DFT results

- AuGaTe2 [Cm]: PBE unit cell volume (8 atoms) 263.5 Å³, volume per atom 32.94 Å³
- Al5InWO12 [P1]: MACE-MPA-0 (machine-learned potential) unit cell volume 189.6 Å³, number of atoms in the cell 19, volume per atom 9.981 Å³